First-principles data

compound	space group	case	observed	functional	remark	result
LaPS<sub>4</sub>	I4<sub>1</sub>/acd, no. 142	-	-	r2SCAN+rVV10	-	high-frequency edge of the phonon DOS 589 cm⁻¹; phonon band center 250 cm⁻¹; Debye temperature from the mean phonon frequency 479 K; largest gap in the vibrational density of states (VDOS) 126 cm⁻¹; energy of zero-point lattice vibrations 46.4 meV/atom; specific heat capacity at constant volume c<sub>V</sub> (T = 298 K) 0.432 J/g·K
F<sub>6</sub>PdYb	R-3, no. 148	-	-	DFT (r2SCAN)	-	number of electrons in occupied 2p states per F atom 5.5; barycentre of the filled part of the F 2p band referenced to the valence band edge E<sub>v</sub> -4.09 eV
Sr3SiO	Pnma	F on O's site, in the growth that favours it most	-	r2SCAN+rVV10 with HSE06 band edges	-	formation energy (E<sub>F</sub> = E<sub>g</sub>/2) 0.37 eV
Au<sub>2</sub>BaGeS<sub>4</sub>	I222, no. 23	at T = 600 K	-	r2SCAN+rVV10	-	median heat-carrier speed in the most thermally conductive direction 1.2 km/s; median phonon lifetime (heat-carrying modes, κ<sub>max</sub> direction) 4.2 ps
Nb4NiSi	I422	-	-	DFT (r2SCAN)	-	number of electrons in occupied 4d states per Nb atom 4.3; centre of gravity of the occupied Nb 4d states with respect to the Fermi energy -2.02 eV; number of electrons in occupied 3d states per Ni atom 8.7; centre of gravity of the occupied Ni 3d states with respect to the Fermi energy -2.55 eV; number of electrons in occupied 3p states per Si atom 2.9; centre of gravity of the occupied Si 3p states with respect to the Fermi energy -3.56 eV
tetragonal TaNi<sub>2</sub> (110)/tetragonal BaO<sub>2</sub> (001) Schottky contact	-	-	-	r2SCAN+rVV10 with HSE06 band edges	this method failed a lab check: a barrier's change between two metals on one substrate	Schottky barrier Φ<sub>n</sub> 3.02 eV; Schottky barrier Φ<sub>p</sub> 0.84 eV
Mg<sub>5</sub>SSe<sub>4</sub>	Immm, no. 71	(105)-oriented surface	-	DFT (r2SCAN)	-	specific surface energy 0.4 J/m^2
AlPd<sub>2</sub>Y<sub>2</sub>	P4/mbm, no. 127	(101)-oriented surface, 11.7-Å-thick slab	-	SCAN+rVV10	doubtful: it includes the strain energy of another functional's geometry	specific surface energy 1.5 J/m^2
α-gallia	-	zinc substituting for gallium	Ga2O3 (β, C2/m): defect level above the valence band = 0.79 eV (film, for Zn, deep acceptor, Zn on Ga site, Mg-Zn co-doped, optical absorption)	hybrid DFT (HSE06)	-	(+/0) defect level above the top of the valence band 0.52 eV; (+/0) defect level below the bottom of the conduction band 4.10 eV; (0/−) defect level above the top of the valence band 0.78 eV; (0/−) defect level below the bottom of the conduction band 3.84 eV
FeS<sub>6</sub>Sc<sub>2</sub>Ta	P-31m, no. 162	-	-	r2SCAN+rVV10	-	theoretical density 4.43 g/cm^3; E<sub>compound</sub> − E<sub>competing</sub> phases 65 meV/atom; cohesive energy E<sub>c</sub> 5.54 eV per atom; DOS(E<sub>F</sub>) 0.26 per eV per atom
Ba<sub>2</sub>HO<sub>3</sub>Y	P4/nmm, no. 129	missing hydrogen atom	-	r2SCAN with HSE06 band edges	-	(+/0) defect level above the top of the valence band 3.21 eV; (+/0) defect level below the bottom of the conduction band 1.38 eV; (0/−) defect level above the top of the valence band 3.98 eV; (0/−) defect level below the bottom of the conduction band 0.61 eV
AlCaCuZn	R3m, no. 160	-	-	DFT (r2SCAN)	-	number of electrons in occupied 3d states per Cu atom 9.8; centre of gravity of the occupied Cu 3d states with respect to the Fermi energy -3.60 eV; number of electrons in occupied 3d states per Zn atom 10; centre of gravity of the occupied Zn 3d states with respect to the Fermi energy -7.74 eV; number of electrons in occupied 3p states per Al atom 3.4; centre of gravity of the occupied Al 3p states with respect to the Fermi energy -2.68 eV
Cl<sub>6</sub>NaRbTh	P-31c, no. 163	-	-	r2SCAN+rVV10 shifted to the HSE06 gap	-	direct absorption onset at α = 1 μm⁻¹ 6.85 eV; theoretical offset of the absorption onset above the band gap 0.05 eV; direct absorption onset at α = 10 μm⁻¹ 7.00 eV; α at 589 nm (direct transitions only) 0.00 per μm; theoretical maximum power conversion efficiency of a 0.5 μm thick solar cell from direct absorption 0.0 %
Cd<sub>3</sub>SSe<sub>2</sub>	Cc, no. 9	-	-	r2SCAN with spin–orbit coupling	-	σ/τ in the direction of maximum conductivity at zero doping and T = 600 K 7.4e-05 ×10¹⁸ per Ω m s; σ/τ in the direction of maximum conductivity at zero doping and T = 900 K 0.0055 ×10¹⁸ per Ω m s; undoped σ/τ along the second-best conducting axis at 600 K 7.2e-05 ×10¹⁸ per Ω m s; undoped σ/τ along the second-best conducting axis at 900 K 0.0054 ×10¹⁸ per Ω m s; σ/τ (no doping, third principal direction, T = 600 K) 7.2e-05 ×10¹⁸ per Ω m s; σ/τ (no doping, third principal direction, T = 900 K) 0.0053 ×10¹⁸ per Ω m s
ZnAl2Se3S	P1	-	-	DFT (r2SCAN)	-	C11 68.8 GPa; C12 32.5 GPa; C13 36.7 GPa; C22 67.4 GPa; C23 36.4 GPa; C33 72.7 GPa
defect chalcopyrite zinc aluminum telluride	-	at T = 600 K	-	r2SCAN+rVV10	-	phononic part of the thermal conductivity 2.9 W m-1 K-1; isotopically pure κ<sub>ph</sub> 3.0 W m-1 K-1; lattice thermal conductivity κ<sub>L</sub> for 100 nm grains 1.9 W m-1 K-1; lattice contribution to the thermal diffusivity 2.2 mm²/s; C<sub>V</sub> 1.34 MJ/(m³ K); heat-capacity-weighted anharmonic phonon linewidth as a percentage of frequency 1.9